r2SCAN with spin–orbit coupling run on tetragonal SrGaAlTe4 (P4/nbm), p-type carriers (remark: The undoped crystal's own electrons and holes change the coefficient by 10 μV/K or more up to 10¹⁸ per cm³ at 900 K, and the second set's often at heavier doping and lower temperature too. Those values hang on the gap, and on giving electrons and holes the same relaxation time. r2SCAN usually makes a gap too narrow. HSE06 gives these bands a gap of 1.33 eV) finished: S (900 K, doping 1e+18 cm⁻³) = 637 μV/K, S (900 K, doping 1e+19 cm⁻³) = 481 μV/K, S (900 K, doping 1e+20 cm⁻³) = 287 μV/K, S (900 K, doping 1e+21 cm⁻³) = 113 μV/K